{"formula": "C24H26Cr", "sg": "P-1", "xc": "r2SCAN+rVV10", "mean Bader basin volume (Cr) [Å³]": 13.0, "mean Bader basin volume (C) [Å³]": 10.3, "mean Bader basin volume (H) [Å³]": 7.1}
{"formula": "FeMg2Sc6", "sg": "Amm2", "xc": "r2SCAN", "net magnetic moment [μB/atom]": 0.02}
{"formula": "Sc6ZnS4", "sg": "Cmcm", "xc": "r2SCAN", "bulk modulus [GPa]": 94}
{"formula": "Mg6Te5Se", "sg": "C2/m", "case": "uniaxially strained by -3.6% along [010], zero transverse strain", "xc": "TASK", "calculated smallest direct gap [eV]": 2.579}
{"formula": "Al3Ir2Y3", "sg": "Pnma", "xc": "r2SCAN", "resistivity times mean free path along worst axis [×10⁻¹⁶ Ω m²]": 38.9}
{"formula": "NiPdGe", "sg": "P4/nmm", "case": "-1% [001] uniaxial strain", "xc": "r2SCAN", "mean transverse strain [%]": 0.363}
{"formula": "amorphous Ge25Sb18S57", "xc": "r2SCAN+rVV10", "remark": "a learned potential made the glass; this method failed its lab check; its conductivities tend to be low", "Allen-Feldman thermal conductivity at 300 K [W/(m K)]": 0.187, "thermal diffusivity at 300 K [mm²/s]": 0.133}
{"formula": "B2 PdBe", "sg": "Pm-3m", "xc": "r2SCAN", "reflectance (450 nm) [%]": 45, "reflectance (550 nm) [%]": 52, "reflectance (633 nm) [%]": 61, "reflectance (650 nm) [%]": 63}
{"formula": "MnP-type MoAs", "sg": "Pnma", "xc": "PBEsol", "bulk modulus [GPa]": 192}
{"formula": "Na2Ti3F8", "sg": "C2/m", "xc": "r2SCAN+U", "bulk modulus [GPa]": 40}
{"formula": "FeNi3Te4", "sg": "P-43m", "xc": "r2SCAN", "electrons per atom (filled shells, Ni 3d)": 8.9, "band centre from the Fermi level (filled shells, Ni 3d) [eV]": -1.87, "electrons per atom (filled shells, Fe 3d)": 6.7, "band centre from the Fermi level (filled shells, Fe 3d) [eV]": -3.14, "electrons per atom (filled shells, Te 5s)": 1.8, "band centre from the Fermi level (filled shells, Te 5s) [eV]": -11.86}
{"formula": "LaMg4Co", "sg": "Pmma", "xc": "r2SCAN", "remark": "metallic, and in good metals electrons carry most of the heat", "bulk over shear modulus": 1.67, "longitudinal sound speed [km/s]": 4.63, "transverse sound speed [km/s]": 2.67, "mean sound speed [km/s]": 2.97, "Debye temperature [K]": 312, "minimum lattice thermal conductivity [W/(m K)]": 0.69}
{"formula": "V6RuIr5", "sg": "Cmmm", "xc": "r2SCAN", "field gradient Vzz (Ru) [×10²¹ V/m²]": 6.49, "field gradient's asymmetry (Ru)": 0.22, "quadrupole coupling size (Ru) [MHz]": 72.2, "highest NQR line (Ru) [MHz]": 21.4}
{"formula": "V2NiSe4S2", "sg": "C2/m", "xc": "r2SCAN+rVV10", "shear modulus [GPa]": 22.6, "Young's modulus [GPa]": 58.1, "Poisson ratio": 0.28, "density [g/cm³]": 5.32, "hydrostatic bulk modulus [GPa]": 37.0, "universal anisotropy index": 3.1}
{"formula": "MoZr2O6", "sg": "P-1", "case": "at a temperature of 600 K", "xc": "r2SCAN+U", "cubic forces at classical thermal displacements percent of harmonic": 18, "four phonon percent of heat carrying phonons scattering": 4, "tunnelling percent of conductivity": 8}
{"formula": "TlK3F6", "sg": "P2_1/c", "xc": "r2SCAN+rVV10", "formation energy [eV/atom]": -2.70}
{"formula": "Nb4Y5La7O28", "sg": "Pm", "xc": "r2SCAN", "distance to the next valence band [eV]": 0.10}
{"formula": "rock-salt PbPo", "xc": "HSE06", "electronic permittivity": 32.7, "refractive index": 5.72, "birefringence": 0.000, "reflectance below the gap": 0.493, "electronic polarisability [Å³ per formula unit]": 15.8}
{"formula": "CdZnLa2", "sg": "Pmm2", "xc": "optB88-vdW", "remark": "doubtful: it includes the strain energy of another functional's geometry", "formation energy [eV/atom]": -0.32}
{"formula": "TaO2(100)/Si2N2O(010) interface, lattice match 4", "xc": "r2SCAN+rVV10", "remark": "this method failed a lab check: work of separation", "work of separation [J/m²]": 2.13}
{"formula": "AgMgBaGe2", "sg": "I-4m2", "xc": "r2SCAN", "shear modulus [GPa]": 39.4, "Young's modulus [GPa]": 95.6, "Poisson ratio": 0.21, "density [g/cm³]": 5.83, "hydrostatic bulk modulus [GPa]": 55.6, "universal anisotropy index": 0.24}
{"formula": "NaCo2InF8", "sg": "Cmmm", "xc": "r2SCAN+U", "field gradient Vzz (Na) [×10²¹ V/m²]": -0.90, "field gradient's asymmetry (Na)": 0.44, "quadrupole coupling size (Na) [MHz]": 2.27, "highest NQR line (Na) [MHz]": 1.17, "field gradient Vzz (Co) [×10²¹ V/m²]": -9.41, "field gradient's asymmetry (Co)": 0.07}
{"formula": "BiAl4Sb3", "sg": "P-43m", "xc": "r2SCAN+rVV10", "density [g/cm³]": 4.75, "energy above competing phases [meV/atom]": 9, "cohesive energy [eV/atom]": 3.41}
{"formula": "Fe2SnP3O12", "sg": "R-3c", "xc": "r2SCAN+U", "remark": "Force constants that were fitted to randomly displaced supercells do give a clearly imaginary mode, which these waves may have missed", "highest phonon frequency [cm-1]": 1237, "highest longitudinal phonon frequency at gamma [cm-1]": 1237, "mean phonon frequency [cm-1]": 467, "Debye temperature of the mean phonon frequency [K]": 896, "widest phonon gap [cm-1]": 246, "zero point energy [meV/atom]": 86.9}
{"formula": "LuLaRb2Te4", "sg": "P2/m", "xc": "vdW-DF-cx", "calculated smallest direct gap [eV]": 1.327}
{"formula": "AlScAg2O4", "sg": "P2/m", "case": "3/3 SL", "xc": "HSE06", "mean distance from Al to its 6 nearest neighbours [Å]": 1.946, "mean distance from Sc to its 6 nearest neighbours [Å]": 2.096}
{"formula": "CoTa4Si", "sg": "P4/mcc", "xc": "r2SCAN", "unscreened plasma energy of free electrons [eV]": 2.39, "least unscreened plasma energy over polarisations [eV]": 2.18, "lowest plasmon [eV]": 21.15, "sunlight absorbed by an opaque piece [%]": 44, "daylight through a 10 nm film [%]": 17, "width of hyperbolic range [eV]": 0.00}
{"formula": "Ni2LaSi2", "sg": "P4/nmm", "xc": "r2SCAN", "field gradient Vzz (La) [×10²¹ V/m²]": 4.25, "field gradient's asymmetry (La)": 0.00, "quadrupole coupling size (La) [MHz]": 21.1, "highest NQR line (La) [MHz]": 4.53}
{"formula": "Ir4SrP3", "sg": "P4/mmm", "xc": "r2SCAN", "shear modulus [GPa]": 63.9, "Young's modulus [GPa]": 167, "Poisson ratio": 0.30, "density [g/cm³]": 11.6, "hydrostatic bulk modulus [GPa]": 125, "universal anisotropy index": 2.8}
{"formula": "Sc7As2Te2", "sg": "Imm2", "xc": "r2SCAN, with faces that a learned potential relaxed and DFT didn't", "formation energy of a 5 nm particle, from slabs that a learned potential relaxed and DFT didn't [eV per atom]": -0.867}
{"formula": "L21 MnFe2Ga", "sg": "Fm-3m", "xc": "PBEsol", "remark": "not the ground state; without LO-TO splitting", "highest zone-center phonon frequency [cm-1]": 288}
{"formula": "Cd2Mg5O7", "sg": "R3m", "xc": "PBEsol", "hole mass (harmonic mean over directions) [m_e]": 0.904}